{"compound": "MgIn5S8", "space_group": "F-43m, #216", "method": "r²SCAN", "absorption of a small sphere in water (400 to 700 nm) [μm²/μm³]": 0.98, "absorption of a small sphere in water (700 to 1350 nm) [μm²/μm³]": 11}
{"compound": "Ni5CuAl6", "space_group": "Cmmm, #65", "method": "r²SCAN", "absorption of a small sphere in water (400 to 700 nm) [μm²/μm³]": 17, "absorption of a small sphere in water (700 to 1350 nm) [μm²/μm³]": 11}
{"compound": "CuBe2", "space_group": "Fd-3m, #227", "method": "r²SCAN", "absorption of a small sphere in water (400 to 700 nm) [μm²/μm³]": 17, "absorption of a small sphere in water (700 to 1350 nm) [μm²/μm³]": 6.6}
{"compound": "copper dialuminide (CuAl2)", "space_group": "I41/amd, #141", "method": "r²SCAN", "absorption of a small sphere in water (400 to 700 nm) [μm²/μm³]": 8.1, "absorption of a small sphere in water (700 to 1350 nm) [μm²/μm³]": 2.4}
{"compound": "Li4CoH6", "space_group": "P4/mnc", "method": "r²SCAN", "absorption of a small sphere in water (400 to 700 nm) [μm²/μm³]": 11, "absorption of a small sphere in water (700 to 1350 nm) [μm²/μm³]": 34}
{"compound": "Y3C2Bi", "space_group": "P63/mmc", "method": "r²SCAN", "absorption of a small sphere in water (400 to 700 nm) [μm²/μm³]": 16, "absorption of a small sphere in water (700 to 1350 nm) [μm²/μm³]": 9.2}
{"compound": "Sr2CoAuN", "space_group": "P4/mmm, #123", "method": "r²SCAN", "absorption of a small sphere in water (400 to 700 nm) [μm²/μm³]": 23, "absorption of a small sphere in water (700 to 1350 nm) [μm²/μm³]": 12}
{"compound": "NbMnPt6", "space_group": "P4/mmm, #123", "method": "r²SCAN", "absorption of a small sphere in water (400 to 700 nm) [μm²/μm³]": 8.0, "absorption of a small sphere in water (700 to 1350 nm) [μm²/μm³]": 2.7}